formula; symmetry; functional; formation energy per atom [eV per atom]
Zn2SnTe4; P-42m, No. 111; r²SCAN+rVV10; -0.36
SrCuAs; P6_3/mmc, No. 194; r²SCAN; -0.94
Ba2Cu3O4Cl2; I4/mmm, No. 139; r²SCAN0; -1.91
Sn3Si3Ge8; Cm; r²SCAN; 0.06